DFT results

At the PBEsol level, B2CS (space group I-42d, no. 122) shows an elastic constant C13 of 108.1 GPa, an elastic constant C33 of 478.5 GPa, an elastic constant C44 of 249.2 GPa, a Poisson's ratio (Hill average) of 0.130, a longitudinal speed of sound in a polycrystal of 12.79 km/s and a transverse speed of sound in a polycrystal of 8.340 km/s.

At the PBEsol level, YPdCdGe2 (space group I-4m2, no. 119) shows a volume of 18.9 Å³ per atom.

At the r2SCAN+rVV10 level, Ag2ZnCl5 (space group C2/c, no. 15) shows a nearest neighbours (Zn–Cl) of 2.26 Å and a nearest neighbours (Ag–Cl) of 2.46 Å.

At the HSE06 level, Li3IrF7 (space group Cm) shows a sizes of the largest moments within atomic spheres (Ir) of 0.53 μB.

According to r2SCAN, Ba3Gd4O9 (space group R32, no. 155) has an electron effective mass of 0.76 electron masses.

According to r2SCAN, the (110) surface of MgHf2Pt2 (space group P4/mbm) (ending in Hf over Pt) has a work function of 3.80 eV.

At the r2SCAN level, K3Nb(O2)4 (space group I-42m, no. 121) shows a field gradient Vzz (Nb) of -13.4 ×10²¹ V/m², a field gradient's asymmetry (Nb) of 0.00, a quadrupole coupling size (Nb) of 104 MHz and a highest NQR line (Nb) of 17.3 MHz.

According to r2SCAN+U, Co2Fe3Sb(PO4)6 (space group P1) has a mean Bader charge (Co) of 1.52 e, a mean Bader charge (Fe) of 2.07 e, a mean Bader charge (Sb) of 3.25 e, a mean Bader charge (P) of 3.90 e and a mean Bader charge (O) of -1.50 e.

According to PBEsol+DMFT, epsilon-Fe (under +3.6% shear between [11-20] and [1-100]) has a largest lasting moment of a d shell in the paramagnet of 0.301 μB, a largest instantaneous moment of a d shell of 1.853 μB and a mass enhancement of the quasiparticles of 1.533.

According to r2SCAN+SOC, NaSr4B3N6 (space group Im-3m) has a valence split off energy of 0.028 eV, a valence spin splitting of 0.00 meV, a valence spin splitting coefficient α of 0.00 eV Å, a conduction spin splitting of 0.00 meV and a conduction spin splitting coefficient α of 0.00 eV Å.

According to r2SCAN+rVV10, GeSe (space group I4/m, no. 87) has an energy above hull of 120 meV/atom, a cohesive energy of 3.50 eV/atom and a density of 4.96 g/cm³. In experiments on GeSe (Pnma), the cohesive energy is 642 kJ/mol (heats of formation) and the density is 5.6 g/cm³.

According to r2SCAN, a (110)-oriented Cs2AgIrCl6 surface (space group Fm-3m, no. 225) (10.7 Å thick) has a surface energy of 0.29 J/m².